compound  space group  system  functional  remark  result
B2 Mg1 O6 Sn1  R-3  -  r²SCAN  -  rms displacement of O along c at 298 K 0.081 Å; root mean square atomic displacement (O, ⊥ c, 298 K) 0.065 Å
HfZrSn2S8  P2/m  1 + 1 superlattice  rev-vdW-DF2  -  optical reflectance for 589 nm light 34.37 %; real part of the complex refractive index at 589 nm 3.320; extinction coefficient k at 589 nm 1.254; real part of the complex refractive index at 193 nm 2.059; extinction coefficient k at 193 nm 2.502
ThIrSi3  I4mm  -  r²SCAN  metallic, and in good metals electrons carry most of the heat  electronic part of the thermal conductivity at 300 K derived from the electrical resistivity via the W–F law 18 W m-1 K-1; bulk-to-shear modulus ratio 2.23; longitudinal speed of sound 4.97 km s⁻¹; transverse speed of sound 2.63 km s⁻¹; Debye velocity 2.94 km s⁻¹; θ_Debye 336 K; minimum phonon thermal conductivity 0.84 W m-1 K-1
glassy Ge–Sb–Se (25 at.% Ge, 15 at.% Sb and 60 at.% Se)  -  -  r2SCAN+rVV10  a learned potential made the glass; its conductivities tend to be high  κ_min (Cahill-Pohl, 300 K) 0.28 W m-1 K-1; high-T Cahill-Watson-Pohl minimum thermal conductivity 0.28 W m-1 K-1; longitudinal wave velocity 2.37 km s⁻¹; transverse sound velocity 1.26 km s⁻¹
CaIBr  P21/m  -  r2SCAN with spin–orbit coupling  -  magnitude of the valence-band spin splitting 0.00 meV; valence-band spin-splitting constant 0.00 eV Å; conduction-band spin splitting 0.00 meV; k-linear conduction-band spin-splitting coefficient 0.00 eV Å
Co1 K1 Mn1 S3  P2_1/m  -  r²SCAN  -  magnitude of e²qQ/h at the Co site 45.7 MHz; max. NQR freq. (Co) 9.30 MHz; electric field gradient Vzz at Mn 0.84 ×10²¹ V/m²; ηQ(Mn) 0.43; magnitude of e²qQ/h at the Mn site 6.71 MHz; max. NQR freq. (Mn) 1.94 MHz
Ca4GeP  P4/mmm  -  HSE06  doubtful: it includes the strain energy of another functional's geometry  heat of formation -0.81 eV per atom
Au1 Ba2 Pt1 Zn1  P2_1/m  -  r²SCAN  -  first-neighbor distance r(Pt–Zn) 2.56 Å; first-neighbor distance r(Au–Zn) 2.65 Å; first-neighbor distance r(Ba–Pt) 3.18 Å